We ran r2SCAN + spin-orbit coupling on In2SeS (space group No. 156) (remark: The undoped crystal's own electrons and holes change the coefficient by 10 μV/K or more up to 10¹⁸ per cm³ at 900 K, and the second set's often at heavier doping and lower temperature too. Those values hang on the gap, and on giving electrons and holes the same relaxation time. r2SCAN usually makes a gap too narrow. HSE06 gives these bands a gap of 1.04 eV) and found that its Seebeck coefficient S of the undoped material at 600 K is -349 μV/K and its Seebeck coefficient S of the undoped material at 900 K is -258 μV/K.

When GaZn2O2N (space group No. 36) is calculated with r2SCAN + spin-orbit coupling, the Seebeck coefficient S of the undoped material at 900 K is -737 μV/K.

When CdSiAsP (space group No. 9) is calculated with HSE06 + spin-orbit coupling, the Seebeck coefficient S of the undoped material at 900 K is -247 μV/K.

We ran r2SCAN + spin-orbit coupling on Cu2CdSnTe2S2 (space group Fmm2) (remark: The undoped crystal's own electrons and holes change the coefficient by 10 μV/K or more up to 10¹⁹ per cm³ at 300 K, up to 10²⁰ at 600 K and up to 10²⁰ at 900 K, and the second set's often at heavier doping and lower temperature too. Those values, of which some even have their sign reversed, hang on the gap, and on giving electrons and holes the same relaxation time. r2SCAN usually makes a gap too narrow. HSE06 gives these bands a gap of 0.53 eV) and found that its Seebeck coefficient S of the undoped material at 300 K is -90 μV/K, its Seebeck coefficient S of the undoped material at 600 K is -62 μV/K and its Seebeck coefficient S of the undoped material at 900 K is -47 μV/K.

We ran HSE06 + spin-orbit coupling on Sn5TeS4 (space group No. 12) and found that its Seebeck coefficient α (undoped, direction of maximum σ, T = 600 K) is 14 μV/K, its Seebeck coefficient α (undoped, direction of maximum σ, T = 900 K) is 18 μV/K, its Seebeck coefficient S of the undoped material at 600 K along the axis of second-highest conductivity is 26 μV/K and its Seebeck coefficient S of the undoped material at 900 K along the axis of second-highest conductivity is 33 μV/K.

We ran HSE06 + spin-orbit coupling on CaP2 (space group No. 14) and found that its Seebeck coefficient S of the undoped material at 900 K is 20 μV/K.

We ran HSE06 + spin-orbit coupling on Al2SiS (space group No. 122) and found that its intrinsic Seebeck coefficient along the a axis at 900 K is -544 μV/K and its intrinsic c-axis thermopower at 900 K is -441 μV/K.

We ran r2SCAN + spin-orbit coupling on HfZrTiNi2Pd2As4 (space group Pm) (remark: The undoped crystal's own electrons and holes change the coefficient by 10 μV/K or more up to 10²⁰ per cm³ at 300 K, up to 10²¹ at 600 K and up to 10²¹ at 900 K, and the second set's often at heavier doping and lower temperature too. Those values, of which some even have their sign reversed, hang on the overlap, and on giving electrons and holes the same relaxation time. r2SCAN can close a real gap. HSE06 gives these bands no gap) and found that its Seebeck coefficient S of the undoped material at 300 K is 0 μV/K, its Seebeck coefficient S of the undoped material at 600 K is -4 μV/K and its Seebeck coefficient S of the undoped material at 900 K is -6 μV/K.

We ran HSE06 + spin-orbit coupling on CrBa3N3 (space group No. 176) and found that its intrinsic Seebeck coefficient along the a axis at 300 K is -17 μV/K, its intrinsic Seebeck coefficient along the a axis at 600 K is -39 μV/K, its intrinsic Seebeck coefficient along the a axis at 900 K is -60 μV/K, its intrinsic c-axis thermopower at 300 K is -12 μV/K, its intrinsic c-axis thermopower at 600 K is -15 μV/K and its intrinsic c-axis thermopower at 900 K is -20 μV/K.

When 3R-molybdenum sulfoselenide (space group No. 160) is calculated with HSE06 + spin-orbit coupling, the Seebeck coefficient S of the undoped material at 900 K is -81 μV/K.

When Pt2S3 (space group R-3m) is calculated with r2SCAN + spin-orbit coupling (remark: The undoped crystal's own electrons and holes change the coefficient by 10 μV/K or more up to 10²¹ per cm³ at 300 K, up to 10²¹ at 600 K and up to 10²¹ at 900 K, and the second set's often at heavier doping and lower temperature too. Those values hang on the overlap, and on giving electrons and holes the same relaxation time. r2SCAN can close a real gap. HSE06 gives these bands no gap), the intrinsic Seebeck coefficient along the a axis at 300 K is 9 μV/K, the intrinsic Seebeck coefficient along the a axis at 600 K is 18 μV/K and the intrinsic Seebeck coefficient along the a axis at 900 K is 26 μV/K.

When Zr2HfSe6 (space group No. 164) is calculated with HSE06 + spin-orbit coupling, the Seebeck coefficient S of the undoped material at 600 K is 54 μV/K and the Seebeck coefficient S of the undoped material at 900 K is 18 μV/K.

We ran r2SCAN + spin-orbit coupling on ZnCaBaSb2 (space group No. 36) (remark: The undoped crystal's own electrons and holes change the coefficient by 10 μV/K or more up to 10¹⁸ per cm³ at 300 K, up to 10¹⁹ at 600 K and up to 10¹⁹ at 900 K, and the second set's often at heavier doping and lower temperature too. Those values, of which some even have their sign reversed, hang on the gap, and on giving electrons and holes the same relaxation time. r2SCAN usually makes a gap too narrow. HSE06 gives these bands a gap of 0.36 eV) and found that its Seebeck coefficient S of the undoped material at 300 K is -34 μV/K, its Seebeck coefficient S of the undoped material at 600 K is -37 μV/K and its Seebeck coefficient S of the undoped material at 900 K is -36 μV/K.

We ran r2SCAN + spin-orbit coupling on LaInGeS4 (space group P21) and found that its Seebeck coefficient S of the undoped material at 900 K is 135 μV/K.

We ran HSE06 + spin-orbit coupling on ZnGaAlTe3Se (space group P1) and found that its Seebeck coefficient α (undoped, direction of maximum σ, T = 900 K) is -81 μV/K, its Seebeck coefficient S of the undoped material at 900 K along the axis of second-highest conductivity is -117 μV/K and its intrinsic thermopower along the third most conductive direction at 900 K is -484 μV/K.

We ran HSE06 + spin-orbit coupling on MgSb2Se4 (space group No. 12) and found that its Seebeck coefficient α (undoped, direction of maximum σ, T = 600 K) is -924 μV/K, its Seebeck coefficient α (undoped, direction of maximum σ, T = 900 K) is -612 μV/K, its Seebeck coefficient S of the undoped material at 600 K along the axis of second-highest conductivity is -96 μV/K, its Seebeck coefficient S of the undoped material at 900 K along the axis of second-highest conductivity is -61 μV/K, its intrinsic thermopower along the third most conductive direction at 600 K is 193 μV/K and its intrinsic thermopower along the third most conductive direction at 900 K is 135 μV/K.

We ran HSE06 + spin-orbit coupling on InAgTeSe (space group No. 9) and found that its Seebeck coefficient S of the undoped material at 600 K is -498 μV/K and its Seebeck coefficient S of the undoped material at 900 K is -340 μV/K.

We ran HSE06 + spin-orbit coupling on Ba2Ge (space group Pnma) and found that its Seebeck coefficient S of the undoped material at 300 K is -62 μV/K and its Seebeck coefficient S of the undoped material at 600 K is -27 μV/K.

We ran r2SCAN + spin-orbit coupling on PtHfSi (space group No. 62) (remark: The undoped crystal's own electrons and holes change the coefficient by 10 μV/K or more up to 10²⁰ per cm³ at 300 K, up to 10²¹ at 600 K and up to 10²¹ at 900 K, and the second set's often at heavier doping and lower temperature too. Those values, of which some even have their sign reversed, hang on the overlap, and on giving electrons and holes the same relaxation time. HSE06 gives these bands no gap) and found that its intrinsic Seebeck coefficient along the a axis at 300 K is 34 μV/K, its intrinsic Seebeck coefficient along the a axis at 600 K is 55 μV/K, its intrinsic Seebeck coefficient along the a axis at 900 K is 38 μV/K, its Seebeck tensor component S_bb at 300 K without doping is -23 μV/K, its Seebeck tensor component S_bb at 600 K without doping is -32 μV/K and its Seebeck tensor component S_bb at 900 K without doping is -33 μV/K.

When MoZnN2 (space group No. 186) is calculated with HSE06 + spin-orbit coupling, the intrinsic Seebeck coefficient along the a axis at 600 K is -48 μV/K, the intrinsic Seebeck coefficient along the a axis at 900 K is -47 μV/K, the intrinsic c-axis thermopower at 600 K is -230 μV/K and the intrinsic c-axis thermopower at 900 K is -190 μV/K.

When Ti2HfN4 (space group No. 63) is calculated with r2SCAN + spin-orbit coupling (remark: The undoped crystal's own electrons and holes change the coefficient by 10 μV/K or more up to 10²¹ per cm³ at 300 K, up to 10²¹ at 600 K and up to 10²¹ at 900 K, and the second set's often at heavier doping and lower temperature too. Those values hang on the overlap, and on giving electrons and holes the same relaxation time. r2SCAN can close a real gap. HSE06 gives these bands no gap), the Seebeck coefficient S of the undoped material at 300 K is 2 μV/K, the Seebeck coefficient S of the undoped material at 600 K is 2 μV/K and the Seebeck coefficient S of the undoped material at 900 K is 3 μV/K.

We ran r2SCAN + spin-orbit coupling on AgNa2As (space group No. 63) (remark: The undoped crystal's own electrons and holes change the coefficient by 10 μV/K or more up to 10¹⁸ per cm³ at 900 K, and the second set's often at heavier doping and lower temperature too. Those values hang on the gap, and on giving electrons and holes the same relaxation time. r2SCAN usually makes a gap too narrow. HSE06 gives these bands a gap of 1.22 eV) and found that its intrinsic Seebeck coefficient along the a axis at 600 K is -368 μV/K, its intrinsic Seebeck coefficient along the a axis at 900 K is -326 μV/K, its Seebeck tensor component S_bb at 600 K without doping is -413 μV/K, its Seebeck tensor component S_bb at 900 K without doping is -317 μV/K, its intrinsic c-axis thermopower at 600 K is -340 μV/K and its intrinsic c-axis thermopower at 900 K is -264 μV/K.

When InBiTe (space group No. 62) is calculated with r2SCAN + spin-orbit coupling (remark: The undoped crystal's own electrons and holes change the coefficient by 10 μV/K or more up to 10¹⁹ per cm³ at 600 K and up to 10²⁰ at 900 K, and the second set's often at heavier doping and lower temperature too. Those values, of which some even have their sign reversed, hang on the gap, and on giving electrons and holes the same relaxation time. r2SCAN usually makes a gap too narrow. HSE06 gives these bands a gap of 0.37 eV), the Seebeck coefficient S of the undoped material at 300 K is -205 μV/K, the Seebeck coefficient S of the undoped material at 600 K is -121 μV/K and the Seebeck coefficient S of the undoped material at 900 K is -102 μV/K.

We ran HSE06 + spin-orbit coupling on Sc2GeSe4 (space group No. 227) and found that its Seebeck coefficient S of the undoped material at 600 K is 182 μV/K and its Seebeck coefficient S of the undoped material at 900 K is 171 μV/K.

When Hg4BeSe5 (space group I-4) is calculated with HSE06 + spin-orbit coupling, the Seebeck coefficient S of the undoped material at 300 K is -700 μV/K, the Seebeck coefficient S of the undoped material at 600 K is -341 μV/K and the Seebeck coefficient S of the undoped material at 900 K is -226 μV/K.

We ran r2SCAN + spin-orbit coupling on LaAs2 (lanthanum diarsenide) (space group No. 14) (remark: The undoped crystal's own electrons and holes change the coefficient by 10 μV/K or more up to 10¹⁸ per cm³ at 300 K, up to 10¹⁹ at 600 K and up to 10²⁰ at 900 K, and the second set's often at heavier doping and lower temperature too. Those values, of which some even have their sign reversed, hang on the gap, and on giving electrons and holes the same relaxation time. r2SCAN usually makes a gap too narrow. HSE06 gives these bands a gap of 0.37 eV) and found that its intrinsic thermopower along the third most conductive direction at 300 K is -301 μV/K, its intrinsic thermopower along the third most conductive direction at 600 K is -144 μV/K and its intrinsic thermopower along the third most conductive direction at 900 K is -77 μV/K.

We ran HSE06 + spin-orbit coupling on Ti2La2O5Se2 (space group No. 12) and found that its Seebeck coefficient α (undoped, direction of maximum σ, T = 900 K) is 262 μV/K and its Seebeck coefficient S of the undoped material at 900 K along the axis of second-highest conductivity is 288 μV/K.

We ran r2SCAN + spin-orbit coupling on beta-zirconium(II) iodide (remark: The undoped crystal's own electrons and holes change the coefficient by 10 μV/K or more up to 10¹⁸ per cm³ at 300 K, up to 10²⁰ at 600 K and up to 10²⁰ at 900 K, and the second set's often at heavier doping and lower temperature too. Those values, of which some even have their sign reversed, hang on the gap, and on giving electrons and holes the same relaxation time. r2SCAN usually makes a gap too narrow. HSE06 gives these bands a gap of 0.65 eV) and found that its intrinsic c-axis thermopower at 300 K is 625 μV/K, its intrinsic c-axis thermopower at 600 K is 376 μV/K and its intrinsic c-axis thermopower at 900 K is 288 μV/K.

We ran HSE06 + spin-orbit coupling on Ag2CaGeSe4 (space group No. 23) and found that its intrinsic c-axis thermopower at 300 K is 117 μV/K, its intrinsic c-axis thermopower at 600 K is 122 μV/K and its intrinsic c-axis thermopower at 900 K is 121 μV/K.

We ran HSE06 + spin-orbit coupling on CoZrP (space group No. 62) and found that its Seebeck coefficient S of the undoped material at 300 K is -19 μV/K, its Seebeck coefficient S of the undoped material at 600 K is -25 μV/K and its Seebeck coefficient S of the undoped material at 900 K is -29 μV/K.

When DySe2 (dysprosium diselenide) (space group No. 129) is calculated with r2SCAN + spin-orbit coupling (remark: The undoped crystal's own electrons and holes change the coefficient by 10 μV/K or more up to 10²⁰ per cm³ at 300 K, up to 10²¹ at 600 K and up to 10²¹ at 900 K, and the second set's often at heavier doping and lower temperature too. Those values hang on the overlap, and on giving electrons and holes the same relaxation time. r2SCAN can close a real gap), the intrinsic Seebeck coefficient along the a axis at 300 K is 0 μV/K, the intrinsic Seebeck coefficient along the a axis at 600 K is 1 μV/K, the intrinsic Seebeck coefficient along the a axis at 900 K is 1 μV/K, the intrinsic c-axis thermopower at 300 K is 4 μV/K, the intrinsic c-axis thermopower at 600 K is -7 μV/K and the intrinsic c-axis thermopower at 900 K is -23 μV/K.

When CdAg2GeO4 (space group No. 82) is calculated with HSE06 + spin-orbit coupling, the Seebeck coefficient S of the undoped material at 600 K is -465 μV/K and the Seebeck coefficient S of the undoped material at 900 K is -346 μV/K.